DFT results

At the r2SCAN meta-GGA level, La3Pd4Al7 (C2/m) shows an imaginary dielectric function ε_2 (interband only) at 0.5 eV of 67, an imaginary dielectric function ε_2 (interband only) at 0.75 eV of 52, an imaginary dielectric function ε_2 (interband only) at 1 eV of 47, an imaginary dielectric function ε_2 (interband only) at 1.25 eV of 41, an imaginary dielectric function ε_2 (interband only) at 1.5 eV of 33 and an imaginary dielectric function ε_2 (interband only) at 2 eV of 19.

At the GGA-PBEsol level, MgSi10C10 (P3m1, No. 156) shows a calculated density of 3.19 g cm⁻³ and an energy relative to the most stable decomposition products of 25 meV atom⁻¹.

At the HISS level, Y2Se3 (P-3m1, No. 164) shows an electron effective mass m* of 0.37 m0.

According to r²SCAN + spin-orbit coupling, Y5Co2Zn (I4/mcm) has a Co orbital magnetic moment (spin quantization axis along c) of 0.056 μB and a Co orbital magnetic moment (spin quantization axis along a) of 0.057 μB.

At the the Bethe-Salpeter equation (on r²SCAN's bands, from G0W0's gap) level, HfTi3O8 (Cm, No. 8) (gap: G0W0) shows a theoretical energy of the lowest optically active exciton (with E_g from G0W0) of 4.02 eV.

According to r2SCAN meta-GGA, a (01-12)-oriented surface of Li3Ag2Zn4 (P-3m1, No. 164) has a vacuum work function of 3.54 eV.

At the r2SCAN meta-GGA level, La8PdZn2 (C2/m, No. 12) shows a mean atoms-in-molecules (AIM) basin volume for La of 30.4 Å3, a mean atoms-in-molecules (AIM) basin volume for Pd of 33.3 Å3 and a mean atoms-in-molecules (AIM) basin volume for Zn of 30.9 Å3.

At the r²SCAN+rVV10 level, Rb2SiBrCl5 (I4mm) shows a Cl 3p-band center vs. VBM (occupied states) of -2.03 eV.

According to r²SCAN with HSE06 band edges, Cr_{Ta} in orthorhombic BiTaO4 (Δμ at the growth limit of lowest defect ΔH_f) has a defect formation energy of the 0 charge state for E_F at the valence band edge of 1.24 eV, a defect formation energy of the -1 charge state for E_F at the valence band edge of 3.13 eV and a defect formation energy of the -2 charge state for E_F at the valence band edge of 5.30 eV.

At the r²SCAN+rVV10 level, Ba3LaBiS6 (R-3c) (at 300 K) shows a frequency below which phonons contribute 50% of κ_L of 35 1/cm and a frequency below which phonons contribute 90% of κ_L of 112 1/cm.

At the HSE06 hybrid DFT level, Li2MgTiO4 (I-4m2, No. 119) shows a theoretical band-gap energy of 3.48 eV.

At the r2SCAN meta-GGA level, AuIrS2 (R-3m, No. 166) shows a calculated density of 9.792 g cm⁻³, a mean nearest-neighbor separation of 2.319 Å, a cell length a of 3.581 Å, a c-axis lattice parameter of 20.76 Å and an average nearest-neighbor distance at the 2-coordinate Au site of 2.303 Å.

According to r²SCAN+rVV10, delafossite PtCoO2(01-12) on an orthorhombic iron diselenide (101) substrate (remark: this method failed a lab check: work of separation) has a work of separation W_sep of 1.23 J m-2.

At the PET-OMAD-S (machine-learned potential) level, Ba3SrMg2Si4O14 (Cm, No. 8) (+2% [010] uniaxial strain) shows an E_strained − E_unstrained of 2.159 meV atom⁻¹ and a tension-positive uniaxial stress of 2.385 GPa.

At the r2SCAN meta-GGA level, a (101)-oriented surface of Mg3HfRh4 (P4/mmm, No. 123) (top layer 2 Mg, then 2 Rh) shows a vacuum work function of 3.58 eV.

According to r2SCAN meta-GGA, Sr2Pt4GaAs3 (P-4m2, No. 115) has a magnitude of the Ga quadrupole coupling constant of 18.4 MHz and a Ga NQR frequency ν_NQR (highest line) of 9.21 MHz.

According to r²SCAN+U, neutral Va_{Ti} in Sr3TiVO7 (I4mm, No. 107) (Ti-rich) has a Δμ_tot of 2 μB.

According to r²SCAN with HSE06 band edges, Va_{Zn} in BaZn3V2O8(OH)2 (R-3m, No. 166) (remark: By its imaginary polar vibration the perfect crystal would distort at 0 K, and these numbers are for the undistorted form) has a charge-state transition level (2+/+) referenced to the VBM of 0.24 eV and a charge-state transition level (2+/+) under the CBM of 4.42 eV.

At the r2SCAN meta-GGA level, La2AgIn (Fm-3m, No. 225) shows a lanthanum 5d occupation number per atom of 2.1, a barycentre of the filled part of the La 5d band referenced to the Fermi energy of -1.70 eV, a lanthanum 4f occupation number per atom of 0.1, a barycentre of the filled part of the La 4f band referenced to the Fermi energy of -1.09 eV, a silver 4d occupation number per atom of 9.8 and a barycentre of the filled part of the Ag 4d band referenced to the Fermi energy of -4.78 eV.

At the r2SCAN meta-GGA level, VMo11 (Immm, No. 71) (remark: metallic, and in good metals electrons carry most of the heat) shows a ratio of bulk modulus to shear modulus of 2.16, a longitudinal speed of sound of 6.59 km/s, a transverse sound velocity of 3.53 km/s, a mean sound velocity v_m of 3.94 km/s, a characteristic Debye temperature Θ of 471 K and a lower limit of lattice thermal conductivity of 1.2 W/m·K.

According to r2SCAN meta-GGA, La3NiRh2In2Sn (Amm2, No. 38) (remark: metallic, and in good metals electrons carry most of the heat) has a ratio of bulk modulus to shear modulus of 2.85, a longitudinal speed of sound of 3.96 km/s, a transverse sound velocity of 1.94 km/s, a mean sound velocity v_m of 2.17 km/s, a characteristic Debye temperature Θ of 228 K and a lower limit of lattice thermal conductivity of 0.54 W/m·K.

According to r2SCAN meta-GGA, Hf5Mn4Ag (P4/mmm, No. 123) has a total spin moment (SOC included) of 5.21 μB per formula unit.

At the r²SCAN+rVV10 level, Ti3SbTe3 (P63/m) shows a ρλ product along the least favorable axis of 110 ×10⁻¹⁶ Ω m² and a spin polarization of the current of 11 %.

According to r²SCAN + spin-orbit coupling, BaCaMgSbP (Cmc21) (remark: The undoped crystal's own electrons and holes change the coefficient by 10 μV/K or more up to 10¹⁸ per cm³ at 900 K, and the second set's often at heavier doping and lower temperature too. Those values hang on the gap, and on giving electrons and holes the same relaxation time. r2SCAN usually makes a gap too narrow. HSE06 gives these bands a gap of 1.19 eV) has a Seebeck coefficient at zero doping and T = 600 K of -251 uV/K and a Seebeck coefficient at zero doping and T = 900 K of -182 uV/K.